{"compound": "Co2Cr3AsN", "space_group": "Fd-3m", "method": "DFT (LDA)", "calculated density [g/cm³]": 8.61, "DOS(E_F) [per eV per atom]": 1.00}